Calculated properties

Crystal & Space group & Theory & Result \\
\hline
intermetallic W$_{2}$PdPt$_{3}$ & Pmm2 & r²SCAN & rigidity modulus 140 GPa; modulus of elasticity 365 GPa; Poisson ratio 0.30; crystal density 19.4 g cm⁻³; bulk modulus of elasticity 302 GPa; universal anisotropic index 0.57 \\
intermetallic Nb$_{2}$CoIrSn$_{2}$ & Pm & r²SCAN & rigidity modulus 79.2 GPa; modulus of elasticity 207 GPa; Poisson ratio 0.30; crystal density 9.99 g cm⁻³; bulk modulus of elasticity 176 GPa; universal anisotropic index 0.03 \\
magnesium iron boride (MgFeB$_{4}$) & Pbam & r²SCAN & rigidity modulus 170 GPa; modulus of elasticity 400 GPa; Poisson ratio 0.18; crystal density 4.03 g cm⁻³; bulk modulus of elasticity 205 GPa; universal anisotropic index 0.19 \\
Mg4P6N12Se & I-43m & r²SCAN & rigidity modulus 76.7 GPa; modulus of elasticity 197 GPa; Poisson ratio 0.28; crystal density 3.04 g cm⁻³; bulk modulus of elasticity 152 GPa; universal anisotropic index 0.30 \\
cobalt boride (Co$_{7}$B$_{3}$) & P6$_{3}$mc & r²SCAN & rigidity modulus 111 GPa; modulus of elasticity 291 GPa; Poisson ratio 0.31; crystal density 8.22 g cm⁻³; bulk modulus of elasticity 252 GPa; universal anisotropic index 0.06 \\
Ca$_{4}$SbSe$_{3}$ & Immm & r2SCAN+rVV10 & rigidity modulus 30 GPa; modulus of elasticity 74 GPa \\
manganese gallium selenide (Mn$_{4}$GaSe$_{8}$) & F-43m & r²SCAN & rigidity modulus 24.6 GPa; modulus of elasticity 63.6 GPa; Poisson ratio 0.29; crystal density 5.32 g cm⁻³; bulk modulus of elasticity 51.1 GPa; universal anisotropic index 0.63 \\
intermetallic ZrTi$_{2}$Ru$_{3}$ & P4/mmm & r²SCAN & rigidity modulus 101 GPa; modulus of elasticity 263 GPa; Poisson ratio 0.30; crystal density 8.82 g cm⁻³; bulk modulus of elasticity 214 GPa; universal anisotropic index 0.43 \\
Zr3AsTe3 & P63/m & r²SCAN & rigidity modulus 33 GPa; modulus of elasticity 80 GPa \\
intermetallic Mn$_{5}$Os$_{3}$ & Cmmm & r²SCAN & rigidity modulus 108 GPa; modulus of elasticity 271 GPa \\
HfNbSnB & P-3m1 & r²SCAN & rigidity modulus 79.5 GPa; modulus of elasticity 198 GPa; Poisson ratio 0.25; crystal density 9.52 g cm⁻³; bulk modulus of elasticity 129 GPa; universal anisotropic index 0.39 \\
ScMg8 & I4/mmm & r²SCAN & rigidity modulus 19.4 GPa; modulus of elasticity 50.4 GPa; Poisson ratio 0.30; crystal density 1.94 g cm⁻³; bulk modulus of elasticity 41.7 GPa; universal anisotropic index 5.5 \\
calcium zirconium nitride (CaZr$_{2}$N$_{3}$) & P-3m1 & r²SCAN & rigidity modulus 147 GPa; modulus of elasticity 355 GPa \\
Ba3Mo2O6N2 & R-3m & r²SCAN & rigidity modulus 31 GPa; modulus of elasticity 83 GPa \\
intermetallic MgZr$_{2}$Zn$_{6}$ & P6/mmm & r²SCAN & rigidity modulus 61.6 GPa; modulus of elasticity 152 GPa; Poisson ratio 0.24; crystal density 6.54 g cm⁻³; bulk modulus of elasticity 95.5 GPa; universal anisotropic index 0.18 \\
intermetallic CaInBi$_{2}$ & P4/mmm & r2SCAN+rVV10 & rigidity modulus 13.4 GPa; modulus of elasticity 36.7 GPa; Poisson ratio 0.37; crystal density 8.24 g cm⁻³; bulk modulus of elasticity 45.7 GPa; universal anisotropic index 0.47 \\